Computed values

* Sc-Pd-Ga compound ScPd₃Ga₃ (R3̄): DFT (r2SCAN) color coordinate L* 81, CIELAB a* 2, b* 3, C* 3
* TbOsB2 (Pnma): DFT (r2SCAN) color coordinate L* 75, CIELAB a* -3, b* 4, C* 5
* Hf-Al-Sn compound Hf₂AlSn₃ (Amm2): DFT (r2SCAN) color coordinate L* 78, CIELAB a* 1, b* -1, C* 1
* copper gold silicide Cu₆AuSi (P6̄m2): DFT (r2SCAN) color coordinate L* 86, CIELAB a* 1, b* 9, C* 9
* AgRhSnS3 (Cmcm): DFT (r2SCAN) color coordinate L* 68, CIELAB a* 1, b* 3, C* 3
* Y-Pt-Ag compound YPt₄Ag (F4̄3m): DFT (r2SCAN) color coordinate L* 79, CIELAB a* 2, b* -6, C* 6
* calcium zirconium niobium nitride Ca₂ZrNbN₄ (P2/m): DFT (r2SCAN) color coordinate L* 54, CIELAB a* -6, b* -15, C* 16
* Sr-Ni-Bi compound SrNiBi₂ (C2/m): r2SCAN+rVV10 color coordinate L* 79, CIELAB a* 0.00, b* 22, C* 22
* SrMg2ZnGe (I4mm): DFT (r2SCAN) color coordinate L* 82, CIELAB a* -1, b* 9, C* 9
* VCuSb (P4/nmm): DFT (r2SCAN) color coordinate L* 75, CIELAB a* 1, b* -2, C* 2
* MgTaPd4 (C2/m): DFT (r2SCAN) color coordinate L* 78, CIELAB a* 0.00, b* 1, C* 1
* Sm-type yttrium: DFT (r2SCAN) color coordinate L* 78, CIELAB a* -1, b* 1, C* 1
* RuCuAl (Cmmm): DFT (r2SCAN) color coordinate L* 79, CIELAB a* 1, b* 3, C* 3
* Ta₆C₃N (R3): DFT (r2SCAN) color coordinate L* 78, CIELAB a* -1, b* 4
* francium europium fluoride Fr₂EuF₄ (I4/mmm): DFT (r2SCAN) color coordinate L* 29, CIELAB a* -8, b* 4, C* 9
* La8Sb3PTe4 (R-3m): r2SCAN+rVV10 color coordinate L* 61, CIELAB a* -1, b* -3, C* 4
* Y-Pt-Ga compound YPt₄Ga (Cmcm): DFT (r2SCAN) color coordinate L* 82, CIELAB a* -1, b* 4, C* 4
* Ni-Cu-Al compound Ni₃Cu₃Al₂ (Pmmm): DFT (r2SCAN) color coordinate L* 80, CIELAB a* 3, b* 3, C* 5
* lanthanum americium oxide LaAmO₄ (R3̄m): DFT (r2SCAN) color coordinate L* 51, CIELAB a* 5, b* 5, C* 7
* MgPdAg2 (P4/mmm): DFT (r2SCAN) color coordinate L* 85, CIELAB a* 5, b* 16, C* 17
* zirconium nickel silicide Zr₂Ni₂Si (C2/c): DFT (r2SCAN) color coordinate L* 76, CIELAB a* 4, b* 4, C* 5
* Nb₅B₂S₂ (Cmce): DFT (r2SCAN) color coordinate L* 76, CIELAB a* 2, b* -1, C* 2
* Ba3Ag4As4 (Immm): r2SCAN+rVV10 color coordinate L* 71, CIELAB a* -4, b* -3, C* 5
* YMg3Zn (P21/m): DFT (r2SCAN) color coordinate L* 84, CIELAB a* -2, b* 2, C* 3